DFT results

When Cd1 Hg3 Te4 [#121] is calculated with PBE0, the unit cell volume is 563.3 Å³ and the number of formula units Z is 2. When C6H9N2O5P [Cc] is calculated with r2SCAN+rVV10, the conventional cell volume (Z = 4) is 865.7 Å³. When Mn1 Rb1 S4 Tl2 [#121] is calculated with r2SCAN+rVV10, the unit-cell volume (16 atoms) is 409.8 Å³. When Cs2 Cu2 I6 Sr1 [#12] is calculated with r2SCAN+rVV10, the unit cell volume (22 atoms) is 926.2 Å³ and the volume per atom is 42.10 Å³. We ran DFT (r2SCAN) on Ga4 Pt1 Sr1 [#63] and found that its unit cell volume is 470.6 Å³ and its number of atoms in the cell is 24. We ran r2SCAN+rVV10 on S8 Ti1 Tl3 U3 [#166] and found that its cell volume V (hexagonal axes) is 1212 Å³, its number of formula units Z is 3 and its volume per atom is 26.94 Å³. When PbNiMo2O8 [P-3m1] is calculated with r2SCAN+U, the unit cell volume is 188.2 Å³ and the number of atoms in the cell is 12. We ran DFT (PBEsol) on hexagonal close-packed rhenium and found that its unit cell volume is 29.11 Å³ and its number of atoms in the cell is 2. We ran SevenNet-0 (machine-learned potential) on vanadium monoselenide [#194] (remark: not the ground state) and found that its conventional cell volume is 70.67 Å³ and its number of atoms in the cell is 4. We ran DFT (PBEsol) on Co1 Mn1 Ni6 [#25] and found that its unit cell volume (8 atoms) is 84.87 Å³. We ran hybrid DFT (HSE06) on YZrSb [I4/mmm] and found that its unit-cell volume is 302.4 Å³ and its number of formula units Z is 4. We ran DFT (r2SCAN) on Cr1 Sn2 [#70] (remark: not the ground state; doubtful) and found that its unit-cell volume is 540.4 Å³ and its number of atoms in the cell is 24. When Be1 Ga2 Pd1 [#63] is calculated with DFT (r2SCAN), the cell volume is 222.7 Å³ and the number of formula units Z is 4. We ran PET-MAD-S 1.6 (machine-learned potential) on C3 Pb2 Si1 [#156] and found that its unit cell volume (Z = 1) is 98.02 Å³. When TaV3O6 [R3] is calculated with r2SCAN+U, the cell volume V (hexagonal axes, Z = 3) is 324.6 Å³. When MgLaScCd [Imm2] is calculated with DFT (r2SCAN), the unit cell volume is 213.8 Å³, the number of formula units Z is 2 and the volume per atom is 26.73 Å³. When Ga1 N2 Y1 [#166] is calculated with hybrid DFT (HSE06), the cell volume (hexagonal axes, Z = 3) is 142.1 Å³. We ran BEEF-vdW on Ir1 Mo1 Ti2 [#225] and found that its cell volume V (16 atoms) is 244.4 Å³. When Ni4 Si1 Zn3 [#123] is calculated with DFT (r2SCAN), the cell volume V (8 atoms) is 91.36 Å³. We ran DFT (r2SCAN) on La2 S1 Se2 [#71] and found that its volume of the unit cell (10 atoms) is 338.0 Å³. When indium oxide [#164] is calculated with DFT (PBEsol), the unit cell volume (Z = 1) is 61.79 Å³ and the volume per atom is 12.36 Å³. When Cu1 F5 Zn1 [#14] is calculated with r2SCAN+U, the conventional cell volume is 321.2 Å³, the number of atoms in the cell is 28 and the volume per atom is 11.47 Å³. We ran DFT (r2SCAN) on La5 Ni1 Pb3 [#193] and found that its conventional cell volume is 580.0 Å³ and its number of formula units Z is 2. When Ge4 S1 Se4 Sn1 [#160] is calculated with DFT (r2SCAN) (remark: doubtful: it relaxed to a cell whose proportions differ from the given one's by over 8%), the cell volume (hexagonal axes) is 727.2 Å³, the number of atoms in the cell is 30 and the volume per atom is 24.24 Å³. When Cr1 Hf1 N3 W1 [#156] is calculated with DFT (PBEsol) (remark: not the ground state), the cell volume (6 atoms) is 59.58 Å³. When Fe5 Ni5 Y2 [#38] is calculated with DFT (PBE), the unit cell volume is 340.4 Å³, the number of formula units Z is 2 and the volume per atom is 14.18 Å³. When bismuth orthoborate [#13] is calculated with HSE06+D3, the unit cell volume (10 atoms) is 126.8 Å³ and the volume per atom is 12.68 Å³. When Cu1 In1 [#123] is calculated with DFT (r2SCAN), the cell volume V (2 atoms) is 34.14 Å³. When HfPtSn [F-43m] is calculated with DFT-LDA, the conventional cell volume (12 atoms) is 246.6 Å³ and the volume per atom is 20.55 Å³. We ran DFT (r2SCAN) on Ir1 Pt4 [#87] and found that its unit cell volume is 150.6 Å³, its number of formula units Z is 2 and its volume per atom is 15.06 Å³. We ran DFT (PBEsol) on zircon-type LuPO4 [I41/amd] and found that its unit-cell volume (Z = 4) is 274.1 Å³. We ran DFT (r2SCAN) on Mg1 N4 W2 [#166] and found that its unit cell volume (hexagonal axes) is 201.8 Å³ and its number of atoms in the cell is 21.